| crystal | symmetry | theory | band gap Eg neglecting spin-orbit coupling (r2SCAN) [eV] |
|---|---|---|---|
| K3H2Br3 | C2/m | r2SCAN | 5.45 |
| Rb3InH6 | Cmc21 | r2SCAN | 3.18 |
| Cs2CaZnF6 | P-3m1 | r2SCAN | 5.90 |
| Cs2CeTe3O12 | R-3m | r2SCAN | 2.10 |